DFT results

Compound; Symmetry; Functional; Saturation magnetic polarisation Js [T]; Fermi-level spin polarization [%]
1T-CrS₂; -; r2SCAN+rVV10; 0.48; 70
K3LiZn2F9; P-3m1; r²SCAN; 0.061; -100